{"formula": "ZnGa8Al5", "sg": "#82", "xc": "DFT (r2SCAN)", "interband ε2 (3 eV)": 13, "interband ε2 (5 eV)": 2.3}
{"formula": "CdZnTe2", "sg": "#156", "case": "Te antisite on the Cd site", "xc": "r²SCAN+rVV10 with HSE06 band edges", "remark": "further charges may be stable", "unpaired electrons (charge +2)": 0.00, "unpaired electrons (charge +1)": 1, "unpaired electrons (charge 0)": 0.00, "unpaired electrons (charge -2)": 0.00}
{"formula": "VWSi2", "sg": "#129", "xc": "DFT (r2SCAN)", "formation energy [eV/atom]": -0.27}
{"formula": "Mg3Hg2S4Te", "sg": "#44", "xc": "PET-OMat-S (machine-learned potential)", "bulk modulus [GPa]": 48}
{"formula": "Al8O5(BO4)(BO3)3", "sg": "#12", "xc": "DFT (r2SCAN)", "hole mass (along b) [m_e]": 4.2}
{"formula": "Ag5CuF8", "sg": "#82", "xc": "r²SCAN and HSE06", "elastic constant (C16) [GPa]": -4.6}
{"formula": "CuGe3Se4", "sg": "#31", "xc": "DFT (r2SCAN)", "plasma frequency [eV]": 3.47, "rms Fermi velocity [×10⁵ m/s]": 7.51, "resistivity times mean free path [×10⁻¹⁶ Ω m²]": 33.3, "lowest plasma frequency [eV]": 0.64, "highest plasma frequency [eV]": 5.95, "resistivity times mean free path along best axis [×10⁻¹⁶ Ω m²]": 11.5}
{"formula": "film of WC-type MoP(10-11) on half-Heusler VFeSb(110)", "xc": "r²SCAN+rVV10", "remark": "this method failed a lab check: work of separation", "work of separation [J/m²]": 3.50}
{"formula": "InSb2AlP3As", "sg": "#38", "xc": "HLE17", "density of states within about 0.4 eV of the Fermi level [states/eV per atom]": 0.410}
{"formula": "Ca3Pd4P4", "sg": "#71", "xc": "DFT (r2SCAN)", "absorption of a small sphere in water (400 to 700 nm) [μm²/μm³]": 20, "absorption of a small sphere in water (700 to 1350 nm) [μm²/μm³]": 12}
{"formula": "MgCd3HgTe5", "sg": "R3m", "xc": "DFT (r2SCAN)", "lowest optical phonon at the zone centre (negative if imaginary) [cm⁻¹]": 18.48, "mean lattice thermal conductivity at 300 K [W/(m K)]": 1.853, "lattice thermal conductivity across the c axis at 300 K [W/(m K)]": 2.235, "mean lattice thermal conductivity at 300 K with a single isotope of each element [W/(m K)]": 1.880}
{"formula": "amorphous (Ga2O3)0.739(SiO2)0.261", "xc": "r²SCAN+rVV10", "remark": "a learned potential made the glass", "density [g/cm³]": 4.79}
{"formula": "Ti6CBr12", "sg": "#2", "xc": "r²SCAN+U+rVV10", "largest spin moment within a sphere [μB]": 0.97}
{"formula": "tetragonal GeS2", "sg": "I-42d", "xc": "DD-r²SCANH with spin-orbit coupling", "calculated band gap [eV]": 4.02, "experiment": "GeS2 (phase not stated): band gap = 3.4 eV"}
{"formula": "Zr3Co2PtAl3", "sg": "P-62m", "xc": "DFT (r2SCAN)", "states at the Fermi level per eV per atom of its element (Zr 4d)": 0.60, "states at the Fermi level per eV per atom of its element (Co 3d)": 0.50, "states at the Fermi level per eV per atom of its element (Pt 5d)": 0.17, "states at the Fermi level per eV per atom of its element (Al 3p)": 0.35}
{"formula": "Fm-3m Au(110) on P-4m2 AlGaAs2(112) [zincblende (110)], fit 2", "xc": "r²SCAN+rVV10", "shortest distance across [Å]": 2.48, "interface dipole [eV]": 0.344}
{"formula": "FePO4 (ferric phosphate)", "sg": "#61", "xc": "r²SCAN+U", "calculated band gap [eV]": 3.10}
{"formula": "NiIrCuGa", "sg": "Pmmm", "xc": "DFT (r2SCAN)", "states at the Fermi level per eV per atom of its element (Ni 3d)": 0.86, "states at the Fermi level per eV per atom of its element (Ir 5d)": 1.04, "states at the Fermi level per eV per atom of its element (Cu 3d)": 0.33, "states at the Fermi level per eV per atom of its element (Ga 4s)": 0.089, "states at the Fermi level per eV per atom of its element (Ga 4p)": 0.15}
{"formula": "CuGeO3 (copper germanate)", "sg": "#62", "xc": "r²SCAN+U", "density [g/cm³]": 5.75, "energy above competing phases [meV/atom]": 122, "experiment": "CuGeO3 (Pmma): density = 5.11 g/cm³"}
{"formula": "InSn2VCl8", "sg": "P-1", "xc": "r²SCAN+U+rVV10", "magnetisation [T]": 0.073}
{"formula": "TlHgAlF6", "sg": "#74", "xc": "DFT (r2SCAN)", "electron mass (along b) [m_e]": 0.83, "electron mass (along a) [m_e]": 2.3, "electron mass (along c) [m_e]": 6.2}
{"formula": "SrY2Te4", "sg": "P2/m", "xc": "r²SCAN+rVV10", "bulk modulus [GPa]": 34}
{"formula": "C11H11ClN2O4", "sg": "#4", "xc": "r²SCAN+rVV10 shifted to the HSE06 gap", "onset of direct absorption at 1 per μm [eV]": 5.17, "calculated onset above band gap [eV]": 0.23, "onset of direct absorption at 10 per μm [eV]": 5.34, "direct absorption at 589 nm [per μm]": 0.00, "efficiency of an ideal solar cell 0.5 μm thick by direct absorption [%]": 0.0}
{"formula": "Ti3Sn2O10", "sg": "#35", "case": "(100) face, outermost layer 5 O, subsurface Ti6Sn4O10", "xc": "DFT (r2SCAN)", "outer atoms move out from slab middle (O) [Å]": 0.05}
{"formula": "P-31m Ta2N(10-10) on Pmc21 AlGaN2(100) [wurtzite (11-20)]", "xc": "r²SCAN+rVV10", "shortest distance across [Å]": 2.01, "interface dipole [eV]": -0.41}
{"formula": "film of cubic AlAs(110) on tetragonal RbAgO(100)", "xc": "r²SCAN+rVV10", "work of separation [J/m²]": 0.90, "shortest distance across [Å]": 1.75, "interface dipole [eV]": 2.73}
{"formula": "Ni2Ga2Si", "sg": "#12", "xc": "SevenNet-0 (machine-learned potential)", "highest zone-centre vibration of the computed cell [cm⁻¹]": 357.4}
{"formula": "ZnIn2Se4", "sg": "R3m", "xc": "rev-vdW-DF2", "formation energy [eV/atom]": -0.50}
{"formula": "body-centered cubic vanadium", "case": "(321) face", "xc": "DFT (r2SCAN)", "surface energy [J/m2]": 2.89, "experiment": "V (bcc, Im-3m): mean surface energy = 2.5 J/m²"}
{"formula": "MoN (molybdenum mononitride)", "sg": "#194", "xc": "DFT (r2SCAN)", "density [g/cm³]": 9.14, "cohesive energy [eV/atom]": 5.71, "states at Fermi level [per eV per atom]": 0.34, "experiment": "MoN (hexagonal): density = 9.18 g/cm³ (theoretical density)"}
{"formula": "TiTe2 (titanium ditelluride)", "sg": "#186", "case": "freestanding sheet, 1 layer thick", "xc": "r²SCAN+D3(BJ)", "cleavage energy [J/m2]": 0.40}
{"formula": "Rb2ZnPt2O6", "sg": "#12", "xc": "DFT (r2SCAN)", "mean Bader charge (Rb) [e]": 0.86, "mean Bader charge (Zn) [e]": 1.32, "mean Bader charge (Pt) [e]": 1.53, "mean Bader charge (O) [e]": -1.02}